At the PET-MAD-S 1.6 (machine-learned potential) level, ZrTiSi4 (F222) shows a unit cell volume of 368.0 Å³ and a number of atoms in the cell of 24.
According to WC, Ca2TeCl2 (P-3m1) has a unit cell volume of 135.9 Å³, a number of formula units Z of 1 and a volume per atom of 27.19 Å³.
According to r²SCAN, KO2Cl (Cmcm) has a cell volume of 285.6 Å³, a number of formula units Z of 4 and a volume per atom of 17.85 Å³.
According to MACE-MPA-0 (machine-learned potential), SiGe3O8 (P-4) has a volume of the conventional unit cell of 200.3 Å³ and a number of formula units Z of 1.
According to PET-OMAD-S (machine-learned potential), Sn5Se5S (C2/m) has a unit cell volume of 573.0 Å³, a number of atoms in the cell of 22 and a volume per atom of 26.04 Å³.
According to GGA-PBEsol, LaY3Ag2 (P4/mmm) has a volume of the unit cell of 157.5 Å³, a number of formula units Z of 1 and a volume per atom of 26.24 Å³.
According to GGA-PBEsol, TiB (Pnma) has a volume of the unit cell (Z = 4) of 83.18 Å³.
According to r²SCAN, Ta5CN4 (P-6m2) has a volume of the unit cell of 109.0 Å³, a number of atoms in the cell of 10 and a volume per atom of 10.90 Å³.
According to r²SCAN, Ta2NbN3 (P-62m) has a unit cell volume of 68.22 Å³ and a number of atoms in the cell of 6.
At the r²SCAN level, TaMo2 (Fd-3m) shows a cell volume V (Z = 8) of 406.3 Å³.
At the rev-vdW-DF2 level, Zr3SSe5 (Cm) shows a cell volume V (18 atoms) of 445.2 Å³.
At the SevenNet-l3i5 (machine-learned potential) level, HZO (P2_1) shows a cell volume V (12 atoms) of 138.6 Å³ and a volume per atom of 11.55 Å³.
At the r2SCAN+U level, Sc3IrMo4O16 (Immm) shows a unit cell volume (Z = 2) of 549.6 Å³.
According to GGA-PBEsol, AlGa2N3 (Imm2) has a unit cell volume of 133.0 Å³ and a number of formula units Z of 2.
According to DFT-LDA, Bi2GaO4F (C2/m) has a conventional cell volume of 203.3 Å³ and a number of formula units Z of 2.
According to HSE, Bi2SbTe4 (Imma) has a volume of the unit cell (Z = 4) of 977.4 Å³.
According to r²SCAN, LiSr3Cd (Cmcm) has a volume of the conventional unit cell (Z = 4) of 780.2 Å³.
According to MACE-MPA-0 (machine-learned potential), Zr4Zn2ON (Amm2) has a cell volume V (Z = 2) of 252.2 Å³ and a volume per atom of 15.76 Å³.
At the r²SCAN level, NiPbF6 (R-3) shows a unit cell volume (hexagonal axes) of 318.1 Å³ and a number of atoms in the cell of 24.
At the r2SCAN+rVV10 level, Sr4RhAg3 (R-3m) shows a unit cell volume (hexagonal axes, 24 atoms) of 651.1 Å³ and a volume per atom of 27.13 Å³.
At the r2SCAN+rVV10 level, Sn5Te6 (R-3m) shows a unit cell volume (hexagonal axes, Z = 3) of 1055 Å³ and a volume per atom of 31.96 Å³.
At the r²SCAN level, NbSiP (P4/nmm) shows a unit cell volume of 91.14 Å³, a number of atoms in the cell of 6 and a volume per atom of 15.19 Å³.
According to HSE, Y4Sc2WO12 (P1) has a volume of the conventional unit cell (Z = 1) of 242.6 Å³ and a volume per atom of 12.77 Å³.
According to PET-MAD-S 1.6 (machine-learned potential), B19 TiPt (Pmma) has a cell volume V (4 atoms) of 61.75 Å³ and a volume per atom of 15.44 Å³.
According to GGA-PBE, CsCl-type RhIn (Pm-3m) has a unit-cell volume (2 atoms) of 33.94 Å³.
At the GGA-PBE level, Zr2N2O (C2/m) shows a cell volume of 369.2 Å³ and a number of atoms in the cell of 30.
At the r2SCAN+rVV10 level, Tm2SbTe3 (P-4m2) shows a unit cell volume (Z = 1) of 165.7 Å³.
According to r2SCANh, CsAg5Te3 (P42/mnm) has a unit cell volume of 1012 Å³, a number of atoms in the cell of 36 and a volume per atom of 28.10 Å³.
According to GGA-PBEsol, KMgAgTe2 (I-4m2) has a conventional cell volume of 297.7 Å³ and a number of atoms in the cell of 10.
According to r²SCAN, MoGa4 (Im-3m) has a cell volume V (Z = 2) of 198.7 Å³.
At the r2SCAN+rVV10 level, C7H4Ag2O6S (P-1) shows a cell volume of 435.2 Å³, a number of formula units Z of 2 and a volume per atom of 10.88 Å³.
According to GGA-PBEsol, cesium niobate (R3m) has a cell volume V (hexagonal axes, 15 atoms) of 222.3 Å³.